Computed values

Compound	Space group	measured	Theory	Remark	Formation energy [eV per atom]
Fe10CoPd	P-1	-	HSE06	-	-0.1
CoNi5	P-62m	-	r2SCAN	doubtful: it includes the strain energy of another functional's geometry	0.0
U2CoC2	I4/mmm	-	MACE-MPA-0 (machine-learned potential)	-	-0.2
chalcopyrite copper gallium telluride	I-42d	formation enthalpy -168.2 kJ/mol	r²SCANh	-	-0.4
Ir3Ge7	Im-3m	-	r2SCAN	-	-0.2
YNi4As	Cmmm	-	r2SCAN	-	-0.5
Ho2SnTe	I41/amd	-	HSE06	-	-1.2
Ge5SSe2Te2	Cm	-	PBEsol	-	-0.2
Pt9Sn2Ge	P4/mmm	-	r2SCAN	-	-0.3
BaNi2(AsO4)2	R-3	-	r²SCAN+U+rVV10	-	-1.8
V2Pd5	C2/c	-	r2SCAN	-	-0.2
Au2ZnGeS3Te	Cm	-	SevenNet-0 (machine-learned potential)	doubtful: it relaxed to a cell whose proportions differ from the given one's by over 8%	-0.3